DFT results

r²SCAN+rVV10 gives AgCd₂GaSe₄ in I4̄2m an elastic constant (C11) of 71.3 GPa, an elastic constant (C12) of 51.2 GPa, an elastic constant (C13) of 50.8 GPa, an elastic constant (C33) of 65.4 GPa, an elastic constant (C44) of 22.1 GPa and an elastic constant (C66) of 23.4 GPa.